Calculated properties

At the rVV10 level, WVS2Se2 [Cm] shows a unit cell volume of 233.4 Å³ and a number of formula units Z of 2.
At the EAM (force field) level, Al3Zr4 [P6/mmm] (remark: doubtful: it relaxed to a cell whose proportions differ from the given one's by over 8%) shows a unit-cell volume (7 atoms) of 143.4 Å³.
According to r²SCAN, NbNiIr [Imm2] has a conventional cell volume (6 atoms) of 85.50 Å³.
According to GGA-PBEsol, Ga3PtY [I-4m2] has a volume of the conventional unit cell (10 atoms) of 177.6 Å³ and a volume per atom of 17.76 Å³.
According to r²SCAN, BiCa2I [P4/mmm] has a unit-cell volume of 137.6 Å³ and a number of atoms in the cell of 4.
At the optB88-vdW level, MoReTaP3 [Amm2] shows a unit cell volume of 181.2 Å³ and a number of atoms in the cell of 12.
At the r²SCAN level, GeSi4Se4S2 [I-4m2] shows a unit cell volume (Z = 2) of 585.6 Å³ and a volume per atom of 26.62 Å³.
According to GGA-PBEsol, W3Nb2TaC5 [Cm] has a unit cell volume (22 atoms) of 251.2 Å³.
At the r²SCAN level, IrLu2Li [Fm-3m] shows a unit cell volume (Z = 4) of 309.3 Å³.
According to r²SCAN, ordered Sr0.5Ca0.5TiO3 [Cmcm] has a volume of the conventional unit cell of 462.4 Å³, a number of atoms in the cell of 40 and a volume per atom of 11.56 Å³.
At the r²SCAN level, AlGe [P-1] shows a cell volume (4 atoms) of 84.68 Å³.
According to DFT-LDA, SnO [Cmc21] has a unit cell volume of 269.7 Å³ and a number of atoms in the cell of 16.
At the DFT-LDA level, ordered Ga0.5Al0.5BAs2 [Amm2] shows a unit-cell volume of 280.9 Å³, a number of atoms in the cell of 16 and a volume per atom of 17.56 Å³.
According to GGA-PBEsol, AlCd2AgS4 [I-42m] has a volume of the unit cell of 363.0 Å³ and a number of atoms in the cell of 16.
According to MS2, ZnInYLa [F-43m] has a unit cell volume of 421.9 Å³ and a number of formula units Z of 4.
At the SevenNet-l3i5 (machine-learned potential) level, ordered In0.4Al0.4Ga0.2P0.8As0.2 [Imm2] shows a cell volume V of 469.4 Å³ and a number of atoms in the cell of 20.
At the r²SCAN level, CoAl(BO3)2 [R32] shows a unit-cell volume (hexagonal axes) of 472.2 Å³ and a number of atoms in the cell of 60.
At the r²SCAN+rVV10 level, ThVO4Cl [C2/m] shows a cell volume of 483.6 Å³ and a number of atoms in the cell of 28.
At the r²SCAN+rVV10 level, ordered Cd0.5Zn0.5Te [P-4m2] shows a volume of the conventional unit cell of 124.9 Å³, a number of atoms in the cell of 4 and a volume per atom of 31.22 Å³.
According to GGA-PBEsol, Ta5Ge3 [I4/mcm] has a unit-cell volume of 521.0 Å³ and a number of formula units Z of 4.
At the r²SCAN+D4 level, Bi2Cd5 [R-3m] shows a unit-cell volume (hexagonal axes) of 526.7 Å³ and a number of atoms in the cell of 21.
According to r²SCAN, ordered Mg0.5Hg0.5S [C2/c] has a unit cell volume of 354.2 Å³ and a number of atoms in the cell of 16.
At the HSE level, RhTa4 [I4/m] shows a volume of the unit cell (10 atoms) of 170.5 Å³ and a volume per atom of 17.05 Å³.
According to PET-OMat-S (machine-learned potential), ZrWO4 [Pc] has a conventional cell volume (12 atoms) of 141.9 Å³ and a volume per atom of 11.83 Å³.
According to r²SCAN, AuZnAgI4 [I-4] has a cell volume V of 493.6 Å³ and a number of atoms in the cell of 14.
At the HSE level, Mo2VO6 [P4_2/mnm] shows a cell volume V of 191.7 Å³ and a number of atoms in the cell of 18.
According to r²SCAN, GaAuSrBa [R3m] has a unit cell volume (hexagonal axes, 12 atoms) of 460.6 Å³.
At the r²SCAN level, Y4CaSi3 [P-31m] shows a unit-cell volume of 402.2 Å³ and a number of atoms in the cell of 16.
According to r²SCAN, ordered Ta0.5Nb1.5PdSi2 [Cm] has a conventional cell volume (20 atoms) of 303.1 Å³.
According to r²SCAN+rVV10, Y4GeSe2 [Cmcm] has a cell volume V of 711.5 Å³ and a number of formula units Z of 4.
At the GGA-PBEsol level, MnFe4Pt4Ni [P4mm] shows a cell volume (10 atoms) of 130.8 Å³.
According to GGA-PBEsol, Sn6AgNi2 [C2/m] has a conventional cell volume (Z = 2) of 376.3 Å³.